Calculated properties

When a-Hf$_{10.7}$Zr$_{10}$La$_{7.3}$Ti$_{6.6}$O$_{65.5}$ is calculated with r2SCAN+rVV10 (remark: a learned potential made the glass), the optical relative permittivity ε$_{opt}$ is 4.57 and the zero-frequency dielectric constant is 24.7. When a-Si$_{30.6}$La$_{6.3}$B$_{2.4}$O$_{34}$N$_{26.7}$ is calculated with r2SCAN+rVV10 (remark: a learned potential made the glass), the optical relative permittivity ε$_{opt}$ is 3.37 and the zero-frequency dielectric constant is 9.23.